Simulation summary

Cs<sub>2</sub>LaReN<sub>4</sub> in I-4, tetragonal was studied in DFT-PBEsol, where its volume of the unit cell (16 atoms) equals 359.7 Å³.
Within vdW-DF3-opt2, Al<sub>2</sub>InGa<sub>5</sub>As<sub>7</sub>Sb in Pm, monoclinic is found to have a unit-cell volume of 394.8 Å³ and a number of formula units Z of 1.